At the GGA-PBE level, TaNbP2 (C2) shows a unit cell volume of 382.2 Å³ and a number of formula units Z of 6.
According to PET-OMAD-S (machine-learned potential), Pt2CuAl (Pmmm) has a conventional cell volume (Z = 1) of 54.44 Å³.
According to SevenNet-l3i5 (machine-learned potential), Fe5Co2Pt2Ni (P4mm) has a conventional cell volume of 122.6 Å³ and a number of formula units Z of 1.
According to r²SCAN, beta-CuBr (P63mc) has a volume of the conventional unit cell of 90.48 Å³ and a number of formula units Z of 2.